Simulation summary

compound & space group & functional & result \\
\hline
hexagonal tantalum nitride & P6$_3$/mmc, hexagonal & GGA-PBE & conventional cell volume (Z = 2) 43.07 Å³ \\
monoclinic Hf$_5$C$_5$O$_2$ & C2/m, monoclinic & GGA-PBE & volume of the conventional unit cell 293.9 Å³; number of atoms in the cell 24 \\
triclinic Sr$_2$Au$_2$InAg & P1, triclinic & PET-OMAD-S (machine-learned potential) & volume of the unit cell 149.7 Å³; number of formula units Z 1; volume per atom 24.95 Å³ \\
monoclinic Mg$_6$SSe$_5$ & C2/m, monoclinic & GGA-PBEsol & cell volume V (24 atoms) 474.0 Å³ \\
tetragonal IrPt$_8$ & I4/mmm, tetragonal & optB88-vdW & cell volume V 281.4 Å³; number of atoms in the cell 18 \\
orthorhombic Sm$_4$GaSbS$_9$ & Aea2, orthorhombic & r²SCAN+rVV10 & unit cell volume 2717 Å³; number of atoms in the cell 120 \\
cubic AgSnBi & P$\bar{4}$3m, cubic & SevenNet-0 (machine-learned potential) & unit cell volume 337.3 Å³; number of formula units Z 4 \\
cubic MgTaO$_3$ & Pm$\bar{3}$m, cubic & CHGNet 0.3.0 (machine-learned potential) & cell volume (Z = 1) 64.39 Å³ \\
orthorhombic Cu$_2$CrSiSe$_4$ & Pmn2$_1$, orthorhombic & MACE-MPA-0 (machine-learned potential) & cell volume V 355.4 Å³; number of atoms in the cell 16 \\
wurtzite BP & P63mc & LDA & cell volume V (Z = 2) 45.35 Å³ \\
trigonal Li$_2$ZrBr$_6$ & P$\bar{3}$1m, trigonal & rev-vdW-DF2 & volume of the unit cell 239.8 Å³; number of atoms in the cell 9 \\
triclinic Ag$_4$RuO$_5$ & P$\bar{1}$, triclinic & r²SCAN & cell volume V (Z = 2) 275.6 Å³ \\